Calculations on Ga2Ir [Fm-3m] with vdW-DF-C09 yield a conventional cell volume of 205.7 Å³ and a number of formula units Z of 4.

With r²SCAN, we obtain for TiCrPdO6 [P4_2nm] a unit cell volume (18 atoms) of 182.7 Å³.

Calculations on SnZrHfSe6 [R3] with HSE06+D3(BJ) yield a unit cell volume (hexagonal axes) of 657.7 Å³ and a number of atoms in the cell of 27.

With MACE-MPA-0 (machine-learned potential), we obtain for GeSi2C2Sn [Imm2] a volume of the unit cell of 182.9 Å³, a number of formula units Z of 2 and a volume per atom of 15.24 Å³.